Task: estimate the r2SCAN meta-GGA result for CrP [#62].
Answer: S$_{vib}$ at 50 K 1.2 J/(mol K), S$_{vib}$ at 100 K 8.2 J/(mol K), S$_{vib}$ at 200 K 27.4 J/(mol K), S$_{vib}$ at 298 K 43.4 J/(mol K), S$_{vib}$ at 600 K 75.6 J/(mol K) and S$_{vib}$ at 1000 K 100.4 J/(mol K)
In the lab, it shows a standard entropy of 46 J/(mol K) (298 K).

Q: What does r2SCAN meta-GGA give for Rb$_2$SeO$_4$ [#62]?
A: The S$_{vib}$ at 50 K is 39.9 J/(mol K), the S$_{vib}$ at 100 K is 94.5 J/(mol K), the S$_{vib}$ at 200 K is 169.4 J/(mol K), the S$_{vib}$ at 298 K is 221.2 J/(mol K), the S$_{vib}$ at 600 K is 327.6 J/(mol K) and the S$_{vib}$ at 1000 K is 412.3 J/(mol K).
Measurements on it find a standard entropy of 232.32 J/(mol K) (298.15 K, derived from Gibbs energy and enthalpy).

Q: What does r2SCAN meta-GGA give for NaGaGe$_2$O$_6$ [#15]?
A: The S$_{vib}$ at 50 K is 10 J/(mol K), the S$_{vib}$ at 100 K is 43 J/(mol K), the S$_{vib}$ at 200 K is 121 J/(mol K), the S$_{vib}$ at 298 K is 187 J/(mol K), the S$_{vib}$ at 600 K is 332 J/(mol K) and the S$_{vib}$ at 1000 K is 452 J/(mol K).

Q: What does r2SCAN meta-GGA give for Ba2Y2CuPtO8 [Pnma]?
A: The S$_{vib}$ at 50 K is 25 J/(mol K), the S$_{vib}$ at 100 K is 91 J/(mol K), the S$_{vib}$ at 200 K is 224 J/(mol K), the S$_{vib}$ at 298 K is 332 J/(mol K), the S$_{vib}$ at 600 K is 552 J/(mol K) and the S$_{vib}$ at 1000 K is 724 J/(mol K).

Q: What does r2SCAN meta-GGA give for B2SeS2 [I41md]?
A: The S$_{vib}$ at 50 K is 5.5 J/(mol K), the S$_{vib}$ at 100 K is 21.0 J/(mol K), the S$_{vib}$ at 200 K is 56.0 J/(mol K), the S$_{vib}$ at 298 K is 87.5 J/(mol K), the S$_{vib}$ at 600 K is 159.5 J/(mol K) and the S$_{vib}$ at 1000 K is 219.5 J/(mol K).

Q: What does r2SCAN meta-GGA give for Sm$_3$Cu$_3$Sb$_4$ [#220]?
A: The S$_{vib}$ at 50 K is 50 J/(mol K), the S$_{vib}$ at 100 K is 154 J/(mol K), the S$_{vib}$ at 200 K is 303 J/(mol K), the S$_{vib}$ at 298 K is 398 J/(mol K), the S$_{vib}$ at 600 K is 570 J/(mol K) and the S$_{vib}$ at 1000 K is 696 J/(mol K).

Q: What does r2SCAN+U give for YCrSeO6 [P-31c]?
A: The S$_{vib}$ at 50 K is 6.3 J/(mol K), the S$_{vib}$ at 100 K is 28.8 J/(mol K), the S$_{vib}$ at 200 K is 85.5 J/(mol K), the S$_{vib}$ at 298 K is 141.3 J/(mol K), the S$_{vib}$ at 600 K is 270.9 J/(mol K) and the S$_{vib}$ at 1000 K is 378.9 J/(mol K).

Q: What does r2SCAN meta-GGA give for Sr$_3$Al$_2$Si$_2$ [#71]?
A: The S$_{vib}$ at 50 K is 23.8 J/(mol K), the S$_{vib}$ at 100 K is 79.8 J/(mol K), the S$_{vib}$ at 200 K is 170.8 J/(mol K), the S$_{vib}$ at 298 K is 233.1 J/(mol K), the S$_{vib}$ at 600 K is 350.0 J/(mol K) and the S$_{vib}$ at 1000 K is 438.2 J/(mol K).